crystal & space group & system & functional & remark & result \\
\hline
InGaThCl6 & P-31c & - & r2SCAN+rVV10 & - & electron effective mass 33.00 m0 \\
P63/mmc InGaO3(11-20) on Pnnm FeAs2(101) & - & - & r2SCAN+rVV10 & - & work per unit area to separate the interface into two free surfaces 1.43 J m⁻²; closest atomic contact across the interface 1.83 angstrom; interface dipole -0.894 eV \\
2H-SnS₂ & #164 & phosphorus dopant on a sulfur site (PS) & r2SCAN+rVV10 with HSE06 band edges & further charges may be stable & ZPL position for hole capture by a center of charge -1 1.18 eV; Franck-Condon shift d_FC for capture of a hole by a center of charge -1 0.38 eV; average phonon energy ⟨ħω⟩ for hole trapping at a defect of charge -1 23 meV; lower-bound Huang-Rhys factor for capture of a hole by the defect with charge -1 16.2; classical energy barrier for hole capture by multiphonon emission at charge -1 0.42 eV; luminescence peak if a centre of charge -1 captures a hole radiatively 0.80 eV \\
rhombohedral Ge₃Sb₄Se₉S₃ & #161 & - & HSE & - & calculated min. direct gap 2.01 eV \\
trigonal ordered Ge₀.₇₅Si₀.₂₅O₂ & #154 & - & r²SCAN & - & closest Si–O contact distance 1.62 angstrom; closest Ge–O contact distance 1.73 angstrom \\
orthorhombic CsSeCN & #62 & interstitial hydrogen (Hᵢ), under the most favorable growth conditions for the defect & r2SCAN+rVV10 with HSE06 band edges & - & E_f(q = +1, E_F = E_VBM) 0.02 eV; E_f(q = 0, E_F = E_VBM) 1.99 eV; E_f(q = -1, E_F = E_VBM) 4.25 eV \\
orthorhombic Sr₂Pd₂Cu & #71 & - & r²SCAN & - & unscreened free-electron (Drude) plasma energy 4.22 eV; minimum Drude plasma frequency over polarization directions 3.58 eV; lowest plasmon frequency 7.12 eV; −Re(ε)/Im(ε) at a wavelength of 633 nm 0.21; α_s (opaque sample) 48 %; visible light transmittance of a 10 nm film 43 % \\
orthorhombic Ag₂BiO₃ & #34 & - & r²SCAN & - & static dielectric constant 21.3 \\